Calculated properties

crystal, symmetry, case, theory, mean linear thermal expansion coefficient from 300 to 2400 K by molecular dynamics with a universal interatomic potential [10⁻⁶/K]
CeTh2O6, No. 164, temperature: 2400, PET-OMat, 17.0